Calculated properties

| crystal | symmetry | case | theory | electronic heat capacity coefficient γ [mJ/(mol K²)] |
|---|---|---|---|---|
| Al₁₁Cr₄ | P1̄, #2 | pressure: 12 GPa | PBEsol+DMFT | 30.25 |
| Cu3Ni3Li2 | R-3m | 1 + 1 superlattice | PBEsol+DMFT | 17.344 |
| Co₃Ta | I4/mmm, #139 | - | PBEsol+DMFT | 27.848 |
| Co₆IrRu | Pmm2, #25 | - | PBEsol+DMFT | 99.28 |
| Pt₃PdSe₈ | R3̄, #148 | - | PBEsol+DMFT | 14.80 |
| B2 cobalt aluminide (CoAl) | - | - | PBEsol+DMFT | 2.096 |
| ordered Mo₂.₅W₀.₅Co | P4̄m2, #115 | - | PBEsol+DMFT | 19.156 |
| Al₂PdTi₃ | - | thin film exposing the (100) face, film thickness ca. 10 Å, Miller indices {110} in the underlying tetragonal lattice, Ga substitution at the outermost Al positions | PBEsol+DMFT | 32.028 |
| In₂TiY₂ | Immm, #71 | - | PBEsol+DMFT | 22.460 |
| Ga₃Nb₃Ti₃ZrHf₂ | Cmm2, #35 | - | PBEsol+DMFT | 36.28 |
| Mo₂Ca₂NO₅ | P4/mmm, #123 | - | PBEsol+DMFT | 7.76 |
| Fe2PbSi | P4/mmm | - | PBEsol+DMFT | 66.84 |
| Ti3MoAl2 | Cmmm | - | PBEsol+DMFT | 6.468 |
| ScAuPd4 | F-43m | - | PBEsol+DMFT | 9.456 |
| Al₈CoZr₂ | P4/mmm, #123 | - | PBEsol+DMFT | 9.03 |
| NiCuPt₁₀ | P2/m, #10 | - | PBEsol+DMFT | 44.89 |